Task: estimate the r2SCAN+rVV10 result for monoclinic Cs1 Li1 O1 (space group P2_1/c, #14).
Answer: unit cell volume (Z = 4) 228.0 Å³

Task: estimate the HSEsol result for orthorhombic As2 Hg1 (space group Pna2_1, #33).
Answer: unit cell volume 316.8 Å³ and number of atoms in the cell 12

Q: What does rev-vdW-DF2 give for rhombohedral Al3 As6 P1 Sb4 (space group R3m, #160)?
A: The unit cell volume (hexagonal axes) is 1240 Å³, the number of formula units Z is 3 and the volume per atom is 29.53 Å³.

Task: estimate the WC result for monoclinic Ag4 Br5 Na1 (space group C2/m, #12).
Answer: unit cell volume 465.0 Å³ and number of atoms in the cell 20